{"compound": "InAuS", "space_group": "P2_1/c", "system": "Ba_Au center, in the growth that favours it most", "method": "r²SCAN with HSE06 band edges", "remark": "further charges may be stable", "formation energy (E_F = E_g/2) [eV]": 3.54}
{"compound": "6H-perovskite Ir2ZrBa3O9", "method": "r2SCAN", "formation energy [eV/atom]": -2.4}
{"compound": "CuY3SiS7", "space_group": "P6_3", "system": "Cr_Cu center, in the growth that favours it most", "method": "r²SCAN with HSE06 band edges", "remark": "further charges may be stable", "formation energy in the +4 charge state with the Fermi level at the valence band maximum [eV]": -1.02, "formation energy in the +2 charge state with the Fermi level at the valence band maximum [eV]": -2.00, "formation energy in the +1 charge state with the Fermi level at the valence band maximum [eV]": -0.50, "formation energy in the 0 charge state with the Fermi level at the valence band maximum [eV]": 1.26}
{"compound": "InRbP2O7", "space_group": "P2_1/c", "method": "r2SCAN", "remark": "without LO-TO splitting", "highest-frequency Γ mode without LO–TO splitting [cm⁻¹]": 1244}
{"compound": "InCu2F6", "space_group": "Pnnm", "method": "r2SCAN", "shear modulus μ [GPa]": 16.7, "elastic modulus [GPa]": 43.6, "Poisson ratio": 0.31, "theoretical density [g/cc]": 4.80, "B [GPa]": 29.2, "A^U": 1.8}
{"compound": "AlGa2AuSc3Ge2", "space_group": "Amm2", "method": "PET-OMAD-S (machine-learned potential)", "lowest optical phonon frequency at Γ (imaginary shown as negative) [cm⁻¹]": 69.14}
{"compound": "ordered CuGaSe1.5S0.5", "space_group": "C2", "system": "Mg_Ga center, in the growth that favours it most", "method": "r²SCAN with HSE06 band edges", "formation energy (E_F = E_g/2) [eV]": 0.19}
{"compound": "ZnLuAsO", "space_group": "P4/nmm", "method": "PET-MAD-S 1.6 (machine-learned potential)", "average volume per atom [Å^3/atom]": 17}